Simulation summary

compound; space group; case; theory; remark; net spin moment of the cell [μB]; largest spin moment on one atom [μB]
Zn7S3Se4; R3m; point defect P_Se (site 2 of 4), 1 in 12; r²SCAN+rVV10; doubtful: the moment doesn't fit the electron count, so bands are partly filled on this k-mesh; 0.556; 0.112
AlCsTe2; I4/mcm; point defect Ge_Al, 1 in 8; TASK; -; 0.982; 0.150
Cs2HgI4 (cesium tetraiodomercurate); P21; point defect Se_I (site 3 of 4), 1 in 16; PBEsol+D3(BJ); -; 1; 0.677
4H-SnS2; P63mc; Ca substituting for Sn, 1 in 8; r²SCAN-L; doubtful; 1.107; 0.119